Simulation summary

| Formula | Space group | Case | measured | Method | Static dielectric constant |
|---|---|---|---|---|---|
| zinc silicate-III | #62 | - | Zn2SiO4 (willemite, R-3): static permittivity 6.6 (ceramic, millimetre-wave frequency) | r²SCAN | 6.5 |
| RbK3S2 | #115 | - | - | GGA-PBEsol | 6.3 |
| Ba2Ag2Cu2SeS3 | #8 | - | - | GGA-PBEsol | 21.1 |
| ZrPd2O6 | #162 | - | - | r²SCAN | 22.9 |
| Zn3ScGaO6 | R3m | - | - | r²SCAN | 12.2 |
| Ge2N2O | #36 | +1.6% equibiaxial strain in (001), other strain components zero | - | r²SCAN | 7.2 |
| FeSnSbO6 | #102 | - | - | r2SCAN+U and HSE06 | 13.4 |
| Gd4B4O11F2 | #15 | - | - | r2SCAN and HSE06 | 16.3 |
| GaAlSe3 | #9 | - | - | r2SCAN and r2SCAN+rVV10 | 9.4 |
| AgScSe2 | P-3m1 | - | - | r²SCAN | 23.4 |
| Mg2NiH4 | C2/c | - | - | r²SCAN | 16.5 |
| Aurivillius-phase strontium bismuth tantalate | #36 | - | static permittivity 180 (Aurivillius, 298 K, approximate value) | r²SCAN | 75.5 |
| yavapaiite-type BaGe(PO4)2 | - | - | - | r²SCAN | 8.6 |
| BaLa2SnO6 | #146 | - | - | GGA-PBEsol | 18.9 |
| Ba2HfTiN4 | #99 | - | - | r²SCAN | 29.4 |
| Sr2CaAs2 | #72 | - | - | r2SCAN and r2SCAN+rVV10 | 19.5 |